At the DFT-r2SCAN level, hexagonal Mg3ScN3 [P6_3/mmc, hexagonal] shows a net magnetic moment μ of 0.00 μB/atom.
According to vdW-DF3-opt2, trigonal AlGeS3 [P-31m, trigonal] (remark: doubtful) has an electron band mass of 0.43 m0.
At the DFT-r2SCAN level, tetragonal ordered Ta0.375Nb0.625 [P4/mmm, tetragonal] shows a formation energy from the elements of 0.00 eV/atom.
At the r²SCAN shifted to the HSE06 gap with spin–orbit coupling level, monoclinic Mg2TaNi3Bi3 [Cc, monoclinic] shows a refractive index at 589 nm for light polarized along b of 4.12, a n(589 nm) at 45° from c of 4.29 and a real part of the refractive index at 589 nm with the electric field 26° off the a axis of 4.18.
According to DFT-r2SCAN, monoclinic ZnTi(BO3)2 [P2_1/c, monoclinic] has a constant-volume specific heat (Cv, 298 K) of 0.679 J g⁻¹ K⁻¹.
At the DFT-r2SCAN level, orthorhombic NbMo2B4 [Immm, orthorhombic] shows a volume per atom of 9.8 Å³ per atom.
According to r²SCANh, orthorhombic CaV2O5 [Pmmn, orthorhombic] has a net magnetic moment μ of 0.00 μB/atom.
At the DFT-HSE06 level, trigonal CsHgScCl6 [P312, trigonal] shows a calculated bandgap of 4.07 eV.
At the r²SCAN+U level, FeTa3(PO4)6 [R3] shows an energy above the convex hull of 0.0 meV per atom, a ρ of 4.05 g cm⁻³ and a formation energy with SOC of -2.707 eV/atom.
According to r²SCAN+U, rhombohedral Ni2HfGeO6 [R3, rhombohedral] (600 K) has a third- to second-order force ratio F3/F2 in percent at classical thermal displacements of 20, a percentage share of four-phonon interactions in the scattering of heat-conducting phonons of 6 and a coherence contribution to lattice thermal conductivity in percent of 9.
At the DFT-r2SCAN level, C18H34N4O10U [P-1] shows a r2SCAN Eg w/o SOC of 2.20 eV.
According to DFT-r2SCAN, the AuCu–aluminum nitride (10-10) interface has an interface energy of 2.09 J/m2.